First-principles data

ZnGeN$_{2}$ [#160] by LDA (remark: doubtful: it includes the strain energy of another functional's geometry) => formation energy -0.4 eV/atom
PtPaO$_{5}$ [#15] by r2SCAN => formation energy -2.1 eV/atom
FeZrO$_{4}$ [#14] by r²SCAN+U => formation energy -2.5 eV/atom
TaPt [Pmma] by HSE06 => formation energy -0.7 eV/atom
AgInSn2 [R3m] by r2SCAN => formation energy 0.1 eV/atom
TiHg$_{2}$Cd [#123] by r2SCAN => formation energy 0.0 eV/atom
Cu$_{2}$ZnZrSe$_{4}$ [#121] by r2SCAN => formation energy -0.8 eV/atom
La$_{3}$AgAu$_{2}$ [#123] by r2SCAN => formation energy -0.6 eV/atom
Ba$_{3}$GdInS$_{6}$ [#167] by r²SCAN+rVV10 => formation energy -2.1 eV/atom
TaNbWMo [#215] by rev-vdW-DF2 (remark: doubtful: it includes the strain energy of another functional's geometry) => formation energy -0.1 eV/atom
ZnB2O4 [I-4] by r2SCAN => formation energy -2.3 eV/atom
In$_{5}$BAlP$_{7}$ [#160] by r2SCAN => formation energy -0.2 eV/atom
Ti$_{2}$FeB$_{2}$ [#65] by r2SCAN => formation energy -0.7 eV/atom
CaAg3Au2 [Imm2] by TPSS (remark: doubtful: it includes the strain energy of another functional's geometry) => formation energy -0.3 eV/atom
Rh$_{4}$PtZn$_{2}$Ga [#123] by r2SCAN => formation energy -0.4 eV/atom
P$_{2}$TeO$_{6}$F$_{2}$ [#147] by r²SCAN+rVV10 => formation energy -2.1 eV/atom
Sc$_{0.5}$Ti$_{0.5}$Te [#194], randomly mixed alloy by r²SCAN+rVV10 => formation energy -1.1 eV/atom
Zr2Si0.75Rh0.25 [I4/mcm], random alloy by r2SCAN => formation energy -0.7 eV/atom
AgPtCuAl [Pmmm] by SCAN (remark: doubtful: it includes the strain energy of another functional's geometry) => formation energy -0.5 eV/atom
PtPd [#187] by HSE06 (remark: doubtful: it includes the strain energy of another functional's geometry) => formation energy 0.0 eV/atom
Hg2SnGeAsP3 [P1] by MACE-MPA-0+D3(BJ) (machine-learned potential) => formation energy 0.1 eV/atom
Au$_{2}$MoO$_{4}$ [#15] by r2SCAN => formation energy -1.2 eV/atom
Hf$_{3}$Al$_{4}$B$_{2}$ [#155] by LDA => formation energy -0.3 eV/atom
CsTlAgBr$_{6}$ [#5] by r²SCAN+rVV10 => formation energy -0.8 eV/atom
C$_{24}$H$_{30}$Cl$_{4}$N$_{4}$O$_{2}$ [#2] by r²SCAN+rVV10 => formation energy -0.2 eV/atom
AgSb$_{2}$Te$_{4}$ [#166], two-dimensional crystal, 1 monolayer by optB88-vdW => formation energy 0.0 eV/atom
Y2Zn2Te [R-3m] by r2SCAN => formation energy -0.9 eV/atom
PtPdTe$_{3}$S [#156] by BEEF-vdW => formation energy -0.3 eV/atom
HfNi5Si [P4/mmm] by r2SCAN => formation energy -0.4 eV/atom
SrN$_{3}$Cl [#11] by r2SCAN => formation energy -1.0 eV/atom
Y4Te3S4 [C2/m] by LDA (remark: doubtful: it includes the strain energy of another functional's geometry) => formation energy -1.8 eV/atom
Pd9CuSn2 [P4/mmm] by r2SCAN => formation energy -0.3 eV/atom